La2ZrPt4Ga3 (P-4m2) was studied in r2SCAN meta-GGA, where its modulus of the zirconium nuclear quadrupole coupling e²Qq/h equals 29.3 MHz and its maximum zirconium nuclear quadrupole resonance (NQR) frequency equals 8.80 MHz.
La2Pd2Ge (Immm) was studied in r2SCAN meta-GGA, where its modulus of the palladium nuclear quadrupole coupling e²Qq/h equals 333 MHz, its maximum palladium nuclear quadrupole resonance (NQR) frequency equals 99.8 MHz, its Vzz at the Ge nucleus equals -5.57 ×10²¹ V/m², its (Vxx − Vyy)/Vzz at the Ge site equals 0.67, its modulus of the germanium nuclear quadrupole coupling e²Qq/h equals 26.4 MHz and its maximum germanium nuclear quadrupole resonance (NQR) frequency equals 4.24 MHz.
Within r2SCAN meta-GGA, HoHS (P-6m2) is found to have a modulus of the sulfur nuclear quadrupole coupling e²Qq/h of 2.81 MHz and a maximum sulfur nuclear quadrupole resonance (NQR) frequency of 1.41 MHz.
Within r2SCAN meta-GGA, NaGeO(AsO4) (C2/c) is found to have a modulus of the germanium nuclear quadrupole coupling e²Qq/h of 72.5 MHz, a maximum germanium nuclear quadrupole resonance (NQR) frequency of 12.0 MHz, a Vzz at the As nucleus of -2.20 ×10²¹ V/m², a (Vxx − Vyy)/Vzz at the As site of 0.77, a modulus of the arsenic nuclear quadrupole coupling e²Qq/h of 16.6 MHz and a maximum arsenic nuclear quadrupole resonance (NQR) frequency of 9.08 MHz.